First-principles data

amorphous Al46Ta38Hf16 oxide was studied in r²SCAN+rVV10 (remark: a learned potential made the glass), where its electronic dielectric constant equals 3.74 and its relative permittivity ε<sub>r</sub> (static) equals 15.3.

amorphous 82.4SiO<sub>2</sub>·8.8B<sub>2</sub>O<sub>3</sub>·8.8Y<sub>2</sub>O<sub>3</sub> was studied in r²SCAN+rVV10 (remark: a learned potential made the glass), where its electronic dielectric constant equals 2.42 and its relative permittivity ε<sub>r</sub> (static) equals 5.61.

Within r²SCAN+rVV10, amorphous 59HfO<sub>2</sub>·41SiO<sub>2</sub> (remark: a learned potential made the glass) is found to have an electronic dielectric constant of 3.33 and a relative permittivity ε<sub>r</sub> (static) of 11.4.

Within r²SCAN+rVV10, a-Hf<sub>0.7</sub>La<sub>0.3</sub>O<sub>1.105</sub>N<sub>0.497</sub> (remark: a learned potential made the glass) is found to have an electronic dielectric constant of 5.14 and a relative permittivity ε<sub>r</sub> (static) of 24.6.

a-Si<sub>0.62</sub>B<sub>0.17</sub>Y<sub>0.11</sub>Al<sub>0.1</sub>O<sub>1.316</sub>N<sub>0.329</sub> was studied in r²SCAN+rVV10 (remark: a learned potential made the glass), where its electronic dielectric constant equals 2.75 and its relative permittivity ε<sub>r</sub> (static) equals 6.45.

a-Ge<sub>47</sub>Se<sub>53</sub> was studied in r²SCAN+rVV10 (remark: a learned potential made the glass), where its electronic dielectric constant equals 10.3 and its relative permittivity ε<sub>r</sub> (static) equals 20.8.

Within r²SCAN+rVV10, amorphous Al77Ti23 oxide (remark: a learned potential made the glass) is found to have an electronic dielectric constant of 3.43 and a relative permittivity ε<sub>r</sub> (static) of 12.5.

Within r²SCAN+rVV10, amorphous 70.3ZnO·21.6WO<sub>3</sub>·8.1Ga<sub>2</sub>O<sub>3</sub> (remark: a learned potential made the glass) is found to have an electronic dielectric constant of 3.83 and a relative permittivity ε<sub>r</sub> (static) of 13.6.

Within r²SCAN+rVV10, amorphous Al74Sr26 oxide (remark: a learned potential made the glass) is found to have an electronic dielectric constant of 2.80 and a relative permittivity ε<sub>r</sub> (static) of 10.1.

Within r²SCAN+rVV10, amorphous Al56Hf34Ti10 oxide (remark: a learned potential made the glass) is found to have an electronic dielectric constant of 3.73 and a relative permittivity ε<sub>r</sub> (static) of 15.2.

Within r²SCAN+rVV10, amorphous Si59P25Al16 oxide (remark: a learned potential made the glass) is found to have an electronic dielectric constant of 2.19 and a relative permittivity ε<sub>r</sub> (static) of 4.13.

Within r²SCAN+rVV10, amorphous 30.7Al<sub>2</sub>O<sub>3</sub>·47.1HfO<sub>2</sub>·22.2WO<sub>3</sub> (remark: a learned potential made the glass) is found to have an electronic dielectric constant of 3.65 and a relative permittivity ε<sub>r</sub> (static) of 13.8.

amorphous 77SiO<sub>2</sub>·23MgO was studied in r²SCAN+rVV10 (remark: a learned potential made the glass), where its electronic dielectric constant equals 2.20 and its relative permittivity ε<sub>r</sub> (static) equals 4.45.

amorphous Si34Nb33Ta28Pb5 oxide was studied in r²SCAN+rVV10 (remark: a learned potential made the glass), where its electronic dielectric constant equals 3.56 and its relative permittivity ε<sub>r</sub> (static) equals 13.2.

Within r²SCAN+rVV10, amorphous Al31Ta26Hf23La20 oxide (remark: a learned potential made the glass) is found to have an electronic dielectric constant of 3.84 and a relative permittivity ε<sub>r</sub> (static) of 17.0.

Within r²SCAN+rVV10, amorphous 47.4HfO<sub>2</sub>·37SiO<sub>2</sub>·15.6Al<sub>2</sub>O<sub>3</sub> (remark: a learned potential made the glass) is found to have an electronic dielectric constant of 3.12 and a relative permittivity ε<sub>r</sub> (static) of 9.55.

amorphous B74N26 at 2.911 g/cm³ was studied in r²SCAN+rVV10 (remark: a learned potential made the glass), where its electronic dielectric constant equals 14.7 and its relative permittivity ε<sub>r</sub> (static) equals 24.2.

Within r²SCAN+rVV10, amorphous 57.5Ta<sub>2</sub>O<sub>5</sub>·42.5TiO<sub>2</sub> (remark: a learned potential made the glass) is found to have an electronic dielectric constant of 4.64 and a relative permittivity ε<sub>r</sub> (static) of 23.1.

amorphous Hf77Nb23 oxide was studied in r²SCAN+rVV10 (remark: a learned potential made the glass), where its electronic dielectric constant equals 4.53 and its relative permittivity ε<sub>r</sub> (static) equals 20.7.

Within r²SCAN+rVV10, amorphous 42.9La<sub>2</sub>O<sub>3</sub>·50TiO<sub>2</sub>·7.1SiO<sub>2</sub> (remark: a learned potential made the glass) is found to have an electronic dielectric constant of 4.33 and a relative permittivity ε<sub>r</sub> (static) of 24.0.

Within r²SCAN+rVV10, amorphous 79.5ZnO·20.5Al<sub>2</sub>O<sub>3</sub> (remark: a learned potential made the glass) is found to have an electronic dielectric constant of 3.45 and a relative permittivity ε<sub>r</sub> (static) of 11.4.

a-(In<sub>2</sub>O<sub>3</sub>)<sub>0.331</sub>(SnO<sub>2</sub>)<sub>0.621</sub>(Ga<sub>2</sub>O<sub>3</sub>)<sub>0.048</sub> was studied in r²SCAN+rVV10 (remark: a learned potential made the glass), where its electronic dielectric constant equals 4.37 and its relative permittivity ε<sub>r</sub> (static) equals 14.8.

a-(In<sub>2</sub>O<sub>3</sub>)<sub>0.71</sub>(Ga<sub>2</sub>O<sub>3</sub>)<sub>0.29</sub> was studied in r²SCAN+rVV10 (remark: a learned potential made the glass), where its electronic dielectric constant equals 4.20 and its relative permittivity ε<sub>r</sub> (static) equals 14.5.

amorphous 75HfO<sub>2</sub>·25Al<sub>2</sub>O<sub>3</sub> was studied in r²SCAN+rVV10 (remark: a learned potential made the glass), where its electronic dielectric constant equals 3.84 and its relative permittivity ε<sub>r</sub> (static) equals 16.7.